At the r²SCAN level, Be2VO3F3 in C2 shows a volume of the conventional unit cell (Z = 4) of 472.3 Å³ and a volume per atom of 13.12 Å³.
At the r2SCANh level, half-Heusler MgAgSb shows a volume of the conventional unit cell of 274.4 Å³, a number of atoms in the cell of 12 and a volume per atom of 22.87 Å³.
At the r²SCAN level, Sc3MgO (scandium magnesium oxide) in Pm-3m shows a volume of the conventional unit cell of 89.86 Å³ and a number of formula units Z of 1.
According to revTPSS, CsCl-type TiRh has a volume of the conventional unit cell of 29.10 Å³, a number of formula units Z of 1 and a volume per atom of 14.55 Å³.
At the GGA-PBEsol level, CsBiO3 in Pm-3m shows a volume of the conventional unit cell (Z = 1) of 81.51 Å³.
At the PET-OMAD-S (machine-learned potential) level, zinc blende SiSn shows a volume of the conventional unit cell (8 atoms) of 215.3 Å³.
At the PET-MAD-S 1.6 (machine-learned potential) level, CdHgSe2 (cadmium mercury selenide) in I-42d shows a volume of the conventional unit cell (16 atoms) of 469.2 Å³ and a volume per atom of 29.32 Å³.
According to r²SCAN, LiLuMgN2 in P3m1 has a volume of the conventional unit cell of 57.15 Å³ and a number of atoms in the cell of 5.
According to r2SCAN+U, NaCrCl3 (sodium chromium chloride) in Cc has a volume of the conventional unit cell of 457.0 Å³, a number of formula units Z of 4 and a volume per atom of 22.85 Å³.
According to PET-OMAD-S (machine-learned potential), rock salt LaSe has a volume of the conventional unit cell of 218.2 Å³ and a number of atoms in the cell of 8.
According to r2SCAN+U, Sr3YCoO6 (strontium yttrium cobalt oxide) in R-3c has a volume of the conventional unit cell (hexagonal axes, 66 atoms) of 905.5 Å³ and a volume per atom of 13.72 Å³.
According to r²SCAN, the Ni-Rh-Pt compound Ni3RhPt2 in P2/m has a volume of the conventional unit cell (6 atoms) of 77.46 Å³.